r2SCAN gives AuBi2Rh2 (space group P4/mbm) a zz component of the Rh electric-field-gradient tensor in its principal axis system of -1.81 ×10²¹ V/m², a zz component of the Bi electric-field-gradient tensor in its principal axis system of 31.0 ×10²¹ V/m², a (Vxx − Vyy)/Vzz at the Bi site of 0.53, a size of the Bi NMR quadrupolar coupling CQ of 316 MHz and a highest Bi NQR frequency of 51.5 MHz.
PBEsol gives AuIn2Ti (space group P4/mmm) a density of states within about 0.4 eV of the Fermi energy of 0.538 states/eV per atom.
r2SCAN gives CN2O2TmY (space group P3m1) (remark: 4f levels left out) an E_hull of 3 meV/atom and a mass per unit volume of 5.78 g cm⁻³.
r2SCAN gives DyMgSn (space group I4/mmm) a C_abs/V of a small sphere in water (400–700 nm) of 14 μm²/μm³ and a C_abs/V of a small sphere in water (700–1350 nm) of 7.1 μm²/μm³.
In the lab, AgTe2Tm (trigonal, CuScS2 type, P3m1) shows a density of 7.93 g/cm³ (X-ray). r²SCAN+rVV10 gives AgTe2Tm (space group P-3m1) a modulus of rigidity (G) of 22.2 GPa, a Young's modulus of 58.8 GPa, a Poisson's ratio of 0.33, a mass per unit volume of 7.99 g cm⁻³, a modulus of hydrostatic compression of 56.8 GPa and a universal anisotropy of 0.33.
r2SCAN gives Al5Co4V (space group P4/mmm) a 11 component of the elastic stiffness tensor in Voigt notation of 325 GPa, a 12 component of the elastic stiffness tensor in Voigt notation of 66.3 GPa, a 13 component of the elastic stiffness tensor in Voigt notation of 106 GPa, a 33 component of the elastic stiffness tensor in Voigt notation of 207 GPa, a 44 component of the elastic stiffness tensor in Voigt notation of 152 GPa and a 66 component of the elastic stiffness tensor in Voigt notation of 122 GPa.
r²SCAN+rVV10 gives As2GeLa4S (space group P2/m) a ħω_p of 1.59 eV, an rms Fermi velocity ⟨v_F²⟩^(1/2) of 4.83 ×10⁵ m/s, an interconnect figure of merit ρλ of 97.4 ×10⁻¹⁶ Ω m², an ωp,min of 1.37 eV, an ωp,max of 1.76 eV and a ρλ product along the best axis of 77.4 ×10⁻¹⁶ Ω m².
r²SCAN+rVV10 gives BiGaTe (space group Pm) a specific heat capacity at constant volume cV (T = 298 K) of 0.178 J/g·K.